Calculated properties

mBEEF gives BaBe2N2 [I4/mcm, No. 140] a unit cell volume (Z = 4) of 268.8 Å³. r2SCAN meta-GGA predicts that LiCa2Pd2 [Immm] has a unit cell volume of 214.2 Å³, a number of atoms in the cell of 10 and a volume per atom of 21.42 Å³. r2SCAN meta-GGA gives Sn2P3O10 [Cm, No. 8] a cell volume V of 390.5 Å³ and a number of atoms in the cell of 30. r2SCAN meta-GGA predicts that Ca2Ag2Zn15 [R-3m, No. 166] has a cell volume V (hexagonal axes, Z = 3) of 919.4 Å³. PET-OMAD-S (machine-learned potential) predicts that LuIn3 [Pm-3m, No. 221] has a unit-cell volume of 92.90 Å³ and a number of atoms in the cell of 4. GGA-PBEsol predicts that Li2Sc2Ti3RuO12 [P1, No. 1] has a unit cell volume (20 atoms) of 202.4 Å³. EAM (force field) gives PtCo3Pd [Imm2, No. 44] a unit cell volume (Z = 2) of 126.2 Å³. r2SCAN meta-GGA predicts that Ca2Cu3PdGe2P2 [C2, No. 5] has a volume of the conventional unit cell (Z = 2) of 333.0 Å³ and a volume per atom of 16.65 Å³. r2SCAN meta-GGA predicts that CdHgSe2 [P4/mmm, No. 123] has a unit cell volume of 93.31 Å³ and a number of formula units Z of 1. r2SCAN meta-GGA predicts that Rh2Be2Zn [I4/mmm, No. 139] has a unit cell volume (Z = 2) of 112.2 Å³. PET-OMat-S (machine-learned potential) predicts that Pb4SSe2Te [I-42m, No. 121] has a cell volume (16 atoms) of 664.2 Å³ and a volume per atom of 41.51 Å³. PBE+D3 predicts that lithium fluoride has a unit-cell volume of 64.55 Å³ and a number of atoms in the cell of 8. PET-OMat-S (machine-learned potential) gives wurtzite beryllium monosulfide a unit-cell volume of 58.13 Å³, a number of atoms in the cell of 4 and a volume per atom of 14.53 Å³. WC gives Hg2Mg2Se3Te [P-4m2] a unit cell volume of 233.4 Å³, a number of formula units Z of 1 and a volume per atom of 29.18 Å³. r2SCAN+D3(BJ)-ATM gives ZrTiBr8 [P2, No. 3] a cell volume of 314.6 Å³, a number of formula units Z of 1 and a volume per atom of 31.46 Å³. r2SCAN meta-GGA gives Ag2PtF8 [C2/m, No. 12] a cell volume V (Z = 2) of 301.8 Å³. r2SCAN meta-GGA gives Ba3SrPt8Ge2Sb6 [Fmm2, No. 42] a unit cell volume of 1857 Å³, a number of formula units Z of 4 and a volume per atom of 23.22 Å³. HSE06 hybrid DFT gives CaY2Ge4O12 [P4/nbm, No. 125] a cell volume of 513.0 Å³, a number of formula units Z of 2 and a volume per atom of 13.50 Å³. SevenNet-l3i5 (machine-learned potential) predicts that Rb2KAuO [P4/mmm, No. 123] has a conventional cell volume (Z = 1) of 167.6 Å³ and a volume per atom of 33.52 Å³. GGA-PBEsol gives rocksaline MgMoN2 a cell volume (Z = 2) of 76.38 Å³ and a volume per atom of 9.548 Å³. HSE06+D3 gives lutetium oxide iodide [P4/nmm, No. 129] a conventional cell volume of 130.1 Å³ and a number of formula units Z of 2. GGA-PBEsol predicts that Ga2BSbAs2 [P3m1] has a conventional cell volume of 126.2 Å³ and a number of formula units Z of 1. MACE-MPA-0 (machine-learned potential) gives MnCu8 [I4/mmm, No. 139] (remark: not the ground state) a unit-cell volume of 221.9 Å³, a number of formula units Z of 2 and a volume per atom of 12.33 Å³. r2SCAN meta-GGA gives LiCuIn4AsPS4 [Pmn21, No. 31] a cell volume V of 565.2 Å³ and a number of formula units Z of 2.